{"compound": "monoclinic CsRbHfBr4I2", "space_group": "Cm, monoclinic", "method": "r2SCAN", "mean bond length at the Rb site for 12-fold coordination [Å]": 3.968, "mean bond length at the Cs site for 12-fold coordination [Å]": 3.968}